First-principles data

Formula, Symmetry, Functional, Remark, Result, measured
CoFeO(BO3) warwickite, -, r2SCAN+U and HSE06, -, electronic part of the relative permittivity (εel) 4.20; ionic permittivity 8.28; index of refraction (n) 2.05; birefringence Δn 0.041; R (below Eg) 0.118; electronic part of the polarisability (αel) 8.41 Å³ per formula unit, -
Ba2CuO2Cl, "R-3m, rhombohedral", DFT-HSE06, -, electronic part of the relative permittivity (εel) 3.23; index of refraction (n) 1.80; birefringence Δn 0.077; R (below Eg) 0.081; electronic part of the polarisability (αel) 15.3 Å³ per formula unit, -
InTa(PO4)2, "C2/m, monoclinic", DFT-r2SCAN, has imaginary modes, electronic part of the relative permittivity (εel) 3.29; index of refraction (n) 1.81; birefringence Δn 0.018; R (below Eg) 0.084; electronic part of the polarisability (αel) 19.6 Å³ per formula unit; maximum polar-mode LO frequency ωLO 1275 cm-1, -
Ho2CdS4, Fd-3m, DFT-HSE06, -, electronic part of the relative permittivity (εel) 5.33; index of refraction (n) 2.31; birefringence Δn 0.000; R (below Eg) 0.156; electronic part of the polarisability (αel) 24.4 Å³ per formula unit, -
cotunnite-type PbBr2, "Pnma, orthorhombic", DFT-HSE06, -, electronic part of the relative permittivity (εel) 5.41; index of refraction (n) 2.33; birefringence Δn 0.101; R (below Eg) 0.159; electronic part of the polarisability (αel) 12.9 Å³ per formula unit, refractive index 2.53 (white light)
BiSiF7, "P2_1, monoclinic", DFT-r2SCAN, -, electronic part of the relative permittivity (εel) 2.42; ionic permittivity 8.59; index of refraction (n) 1.56; birefringence Δn 0.016; R (below Eg) 0.047; electronic part of the polarisability (αel) 9.09 Å³ per formula unit, -
NiPdF6, "R-3, rhombohedral", r2SCAN+U and HSE06, -, electronic part of the relative permittivity (εel) 3.38; ionic permittivity 1.72; index of refraction (n) 1.84; birefringence Δn 0.055; R (below Eg) 0.087; electronic part of the polarisability (αel) 9.91 Å³ per formula unit, -
Mg2Co3O8, P-1, DFT-HSE06, -, electronic part of the relative permittivity (εel) 6.34; index of refraction (n) 2.52; birefringence Δn 0.824; R (below Eg) 0.186; electronic part of the polarisability (αel) 19.2 Å³ per formula unit, -
β-PrZnPO, R-3m, DFT-HSE06, -, electronic part of the relative permittivity (εel) 7.34; index of refraction (n) 2.71; birefringence Δn 0.160; R (below Eg) 0.212; electronic part of the polarisability (αel) 11.8 Å³ per formula unit, -
Ba2Ti6O13, "C2/m, monoclinic", r2SCAN+U and HSE06, -, electronic part of the relative permittivity (εel) 6.14; ionic permittivity 28.9; index of refraction (n) 2.48; birefringence Δn 0.572; R (below Eg) 0.180; electronic part of the polarisability (αel) 40.7 Å³ per formula unit, -
AgIr(SO4)2, "C2/m, monoclinic", DFT-HSE06, -, electronic part of the relative permittivity (εel) 3.23; index of refraction (n) 1.80; birefringence Δn 0.077; R (below Eg) 0.081; electronic part of the polarisability (αel) 15.3 Å³ per formula unit, -
Zr4O5N2, "I4cm, tetragonal", DFT-r2SCAN, -, electronic part of the relative permittivity (εel) 5.98; ionic permittivity 20.9; index of refraction (n) 2.44; birefringence Δn 0.002; R (below Eg) 0.176; electronic part of the polarisability (αel) 19.6 Å³ per formula unit, -
Sr2ZnSnO5, "Cmc2_1, orthorhombic", DFT-HSE06, -, electronic part of the relative permittivity (εel) 3.68; index of refraction (n) 1.92; birefringence Δn 0.101; R (below Eg) 0.099; electronic part of the polarisability (αel) 13.9 Å³ per formula unit, -
Gd3MoO7, Pnma, r2SCAN+U and HSE06, has imaginary modes, electronic part of the relative permittivity (εel) 4.52; index of refraction (n) 2.12; birefringence Δn 0.087; R (below Eg) 0.130; electronic part of the polarisability (αel) 19.2 Å³ per formula unit; maximum polar-mode LO frequency ωLO 814 cm-1, -
Ag(NO3)2, "P2_1/c, monoclinic", r2SCAN+rVV10 and HSE06, -, electronic part of the relative permittivity (εel) 3.81; ionic permittivity 2.45; index of refraction (n) 1.95; birefringence Δn 0.335; R (below Eg) 0.104; electronic part of the polarisability (αel) 12.6 Å³ per formula unit, -
Ca2RhSbO6, "P2_1/c, monoclinic", DFT-r2SCAN, -, electronic part of the relative permittivity (εel) 5.71; ionic permittivity 8.20; index of refraction (n) 2.39; birefringence Δn 0.045; R (below Eg) 0.168; electronic part of the polarisability (αel) 17.1 Å³ per formula unit, -